r²SCAN gives orthorhombic Ti2BN (Cmcm) a minimum eigenvalue of the electron-phonon resistivity tensor ρe-ph at room temperature of 23.56 uOhm cm.
r²SCAN predicts that Ti2GeSi3 (Pmmn) has a minimum eigenvalue of the electron-phonon resistivity tensor ρe-ph at room temperature of 14.04 uOhm cm.
GGA-PBEsol gives orthorhombic Sc2YO4 (Cmcm) a minimum eigenvalue of the electron-phonon resistivity tensor ρe-ph at room temperature of 22.34 uOhm cm, a resistivity anisotropy ρ_max/ρ_min of 6.63, a phonon contribution to the electrical resistivity at 77 K (Ziman formula) of 3.83 uOhm cm, a relative temperature coefficient of the electron-phonon resistivity, d(ln ρ)/dT, at room temperature of 0.438 % per K, an electron mean free time in the Drude model at room temperature of 12.0 fs and a plasma frequency (PBEsol) of 2.92 eV.
GGA-PBEsol gives orthorhombic AgTe5 (Cmcm) a minimum eigenvalue of the electron-phonon resistivity tensor ρe-ph at room temperature of 29.61 uOhm cm, a resistivity anisotropy ρ_max/ρ_min of 1.27, a phonon contribution to the electrical resistivity at 77 K (Ziman formula) of 7.42 uOhm cm, a relative temperature coefficient of the electron-phonon resistivity, d(ln ρ)/dT, at room temperature of 0.341 % per K, an electron mean free time in the Drude model at room temperature of 4.2 fs and a plasma frequency (PBEsol) of 5.88 eV.
r²SCAN gives rhombohedral Ag9Ti4C3 (R-3m) a minimum eigenvalue of the electron-phonon resistivity tensor ρe-ph at room temperature of 6.74 uOhm cm, a resistivity anisotropy ρ_max/ρ_min of 4.04, a ρph(77 K) from Ziman's formula with r2SCAN of 1.33 uOhm cm, a r2SCAN phonon-limited TCR at room temperature of 0.399 % per K, a Drude mean free time of electrons at room temperature from the r2SCAN functional of 24.4 fs and a r2SCAN plasma frequency of 4.72 eV.